{"compound": "strontium vanadium oxide (Sr₄V₄O₁₁)", "space_group": "Cmmm", "method": "time-dependent r2SCAN", "main peak position of the TDDFT energy-loss function [eV]": 30.9}